{"formula": "Rb4LiMn3Br12", "sg": "Im-3m", "xc": "r²SCAN+U+rVV10", "states at the Fermi level [per eV per atom]": 0.22}
{"formula": "Cr3Sn", "sg": "Pm-3n", "xc": "HSE06", "remark": "without LO-TO splitting", "highest zone-center phonon [cm⁻¹]": 309}
{"formula": "SeS2 (selenium disulphide)", "sg": "P1", "case": "p-type carriers", "xc": "HSE06 + SOC", "Seebeck coefficient at 900 K (doping 1e+18 per cm³) [μV/K]": 755, "Seebeck coefficient at 900 K (doping 1e+19 per cm³) [μV/K]": 557, "Seebeck coefficient at 900 K (doping 1e+20 per cm³) [μV/K]": 360, "Seebeck coefficient at 900 K (doping 1e+21 per cm³) [μV/K]": 173}
{"formula": "Sr4Fe3O10", "sg": "I4/mmm", "xc": "r²SCAN+U", "width of hyperbolic range [eV]": 0.47, "mean interband ε2 from 800 to 2500 nm": 6.9}
{"formula": "Rb2TcBr6", "sg": "Fm-3m", "xc": "r²SCAN+rVV10", "mean spins with what they induce (Tc) [μB]": 3}
{"formula": "CdZn3Te4", "sg": "P-4m2", "xc": "r2SCAN", "lowest optical phonon at the zone centre (negative if imaginary) [cm⁻¹]": 38.02, "mean electronic relative permittivity": 7.797, "long-wavelength refractive index (mean over directions)": 2.792}
{"formula": "Cu2AlBS4", "sg": "I-4", "xc": "r2SCAN", "rms displacement at 298 K (S, c) [Å]": 0.079, "rms displacement at 298 K (S, perpendicular to c) [Å]": 0.077}
{"formula": "SrAgSeF", "sg": "P4/nmm", "case": "mobile electrons", "xc": "r²SCAN + SOC", "highest power factor over relaxation time (300 K) [×10¹⁰ W/(m K² s)]": 2.2, "highest power factor over relaxation time (600 K) [×10¹⁰ W/(m K² s)]": 5.9, "highest power factor over relaxation time (900 K) [×10¹⁰ W/(m K² s)]": 10}
{"formula": "Ga16Al16BiAs31", "sg": "Fmm2", "case": "(110) surface", "xc": "r2SCAN", "remark": "perhaps lowered by a distortion", "surface energy [J/m²]": 1.25}
{"formula": "HfZr2Pd4Sb4", "sg": "Pm", "xc": "r2SCAN", "states at the Fermi level [per eV per atom]": 0.18}
{"formula": "Pd5Ga3", "sg": "Pbam", "case": "(100) surface, top layer Pd, then Ga", "xc": "r2SCAN", "outer atoms move out from slab middle (Pd) [Å]": -0.23}
{"formula": "Cd2AgZn", "sg": "Pm", "xc": "PBEsol", "bulk modulus [GPa]": 82}
{"formula": "K2NaPO4", "sg": "I-4", "xc": "r2SCAN", "electron effective mass [electron masses]": 0.51}
{"formula": "Ba2Ac5As3S4", "sg": "I4/mmm", "xc": "r2SCAN", "volume [Å³ per atom]": 31.8}
{"formula": "In2NiCu", "sg": "P4/mmm", "case": "constrained to the Mg2NiCu lattice", "xc": "PBEsol", "resistivity times mean free path, ρλ (in the basal plane) [10⁻¹⁶ Ω m²]": 10.71, "resistivity times mean free path, ρλ (along c) [10⁻¹⁶ Ω m²]": 12.11}
{"formula": "K2NiF4-type Rb2NiF4", "case": "neutral vacant rubidium site (Va_Rb), 28-atom supercell, elemental reference states", "xc": "N12", "remark": "doubtful: it includes the strain energy of another functional's geometry", "formation energy [eV]": 4.27}
{"formula": "GeO2 (101) (P42/mnm) grown on La2Si2O7 (001) (P21/c)", "xc": "r²SCAN+rVV10", "work of separation [J/m²]": 1.74, "shortest distance across [Å]": 1.83, "interface dipole [eV]": 0.76}
{"formula": "I-4 ZnIn2Se4(100) on Pm-3m SrZrO3(100)", "xc": "r²SCAN+rVV10", "work of separation [J/m²]": 0.353, "shortest distance across [Å]": 2.81, "interface dipole [eV]": 0.913}
{"formula": "Mn3RhTe8", "sg": "R-3m", "xc": "r²SCAN+rVV10", "resistivity times mean free path along worst axis [×10⁻¹⁶ Ω m²]": 42.4, "spin polarisation of current [%]": 44}
{"formula": "Pb3ZnSe3Te", "sg": "R3m", "xc": "HSEsol", "volume [Å³ per atom]": 27.1}
{"formula": "Re3S3Se2Te", "sg": "Cm", "xc": "rVV10", "density of states within about 0.4 eV of the Fermi level [states/eV per atom]": 0.448, "shear modulus (Hill average) [GPa]": 22.44, "Young's modulus (Hill average) [GPa]": 58.44, "highest zone-centre vibration of the computed cell [cm⁻¹]": 378.2, "Poisson's ratio (Hill average)": 0.302}
{"formula": "In2Ga2P3As", "sg": "Cm", "case": "Pb substituting for In (next to 4 P), 1 in 8", "xc": "r2SCAN", "remark": "doubtful: the moment doesn't fit the electron count, so bands are partly filled on this k-mesh", "net spin moment of the cell [μB]": 0.703, "largest spin moment on one atom [μB]": 0.131}
{"formula": "LaFeNi2", "sg": "P63/mmc", "xc": "r2SCAN", "wavelength (dip in reflectance) [nm]": 690, "reflectance (dip in reflectance) [%]": 51}
{"formula": "ZnMnO2", "sg": "I-42d", "xc": "r²SCAN+U", "nearest neighbours (Zn–O) [Å]": 1.97, "nearest neighbours (Mn–O) [Å]": 2.05}